Calculated properties

Compound & Symmetry & System & Functional & Remark & Result \\
\hline
Al3NP2 & P-4m2 & +1.5% uniaxial strain along [001] & DFT (PBEsol) & without LO-TO splitting & top optical phonon 576 cm⁻¹ \\
NH4Zn4(NH3)(PO4)3 & P-1 & - & r2SCAN meta-GGA & - & electrons per atom (filled shells, N 2p) 4.3; band centre from the valence band top (filled shells, N 2p) -6.29 eV; electrons per atom (filled shells, H 1s) 0.4; band centre from the valence band top (filled shells, H 1s) -6.90 eV \\
Mn2Zn3O7 & Cmc21 & - & r2SCAN+U shifted to the HSE06 gap & - & refractive index at long wavelengths 2.55; electronic permittivity 6.49; refractive index at 589 nm 2.83; birefringence at long wavelengths 0.036; birefringence at 589 nm 0.099; onset of direct absorption at 1 per μm 2.42 eV \\
germanium oxide (GeO2) & I41/amd & (1 0 1) surface & DFT (PBEsol) & - & surface ionization energy 7.92 eV \\
Mn2SiP4O14 & C2/c & (1 0 0) surface, Mn termination above O, from the bulk band edges & r2SCAN+U & - & surface electron affinity 1.53 eV \\
Si/Si1−xGex (x = 0.0625) heterojunction (substrate: Si0.25Ge0.75(001)) & - & - & HSE06 + SOC & - & electron barrier from the first layer into the second 0.0477 eV; hole barrier from the first layer into the second -0.0361 eV; theoretical first layer's gap 0.627 eV; theoretical second layer's gap 0.639 eV \\
Pt2CaBa3O9 & P-3m1 & - & r2SCAN meta-GGA & - & field gradient Vzz (Ca) -0.37 ×10²¹ V/m²; field gradient's asymmetry (Ca) 0.00; quadrupole coupling size (Ca) 0.360 MHz; highest NQR line (Ca) 0.077 MHz \\
trititanium pentaoxide (Ti3O5) & Cmc21 & transition: Néel & HSE06 fit to orders & - & Curie-Weiss temperature by the fit to orders in HSE06 -28 K \\
YLa3O6 & Ia-3 & temperature: 300 & Boltzmann equation in PET-MAD, on a structure that the potential relaxed and DFT didn't & - & mean lattice thermal conductivity at 300 K by the Boltzmann equation in a learned potential 5.68 W/(m K); lattice thermal conductivity in its best direction at 300 K by the Boltzmann equation in a learned potential 5.68 W/(m K); lattice thermal conductivity in its worst direction at 300 K by the Boltzmann equation in a learned potential 5.68 W/(m K); ratio of the best direction's lattice thermal conductivity to the worst's at 300 K by the Boltzmann equation in a learned potential 1.00; mean lattice thermal conductivity with one isotope of each element at 300 K by the Boltzmann equation in a learned potential 5.68 W/(m K); mean width of the phonons, as a share of their frequency, at 300 K by the Boltzmann equation in a learned potential 2.23 % \\
PtNiMo2 & P2/m & 4 + 4 superlattice & r2SCAN meta-GGA & - & volume 14.1 Å³ per atom \\
PdNiSi2 & Pmc21 & - & r2SCAN meta-GGA & - & permittivity at 633 nm (ε1) 6.7; permittivity at 633 nm (ε2) 18 \\
NaLiCoBr4 & I-4 & - & r2SCAN+U+rVV10 & - & mean Bader charge (Na) 0.88 e; mean Bader charge (Li) 0.90 e; mean Bader charge (Co) 1.09 e; mean Bader charge (Br) -0.72 e \\